Simulation summary

[r2SCAN meta-GGA] Ti2AuZnSb3 [Cm]: density = 8.41 g/cm³, energy above competing phases = 48 meV/atom, cohesive energy = 3.49 eV/atom, states at Fermi level = 0.23 per eV per atom
[RPBE] (001) PrRu2B surface [Pnma] (remark: on (001), next to B and Ru): barrier to splitting gaseous N2 in RPBE = 0.88 eV
[rVV10] C5H12Te4 [I-4]: bulk modulus = 13 GPa
[r2SCAN meta-GGA] α-PdSn2, Mössbauer signal from 119Sn nuclei: mean isomer shift against CaSnO3 or SnO2 = 2.27 mm/s